Simulation summary

We ran r2SCAN+rVV10 on Pb4HgS5 (Amm2) and found that its unit cell volume (Z = 4) is 1046 Å³. We ran PBEsol on Ga3Al3P4As2 (Pmm2) and found that its conventional cell volume is 252.8 Å³ and its number of formula units Z is 1.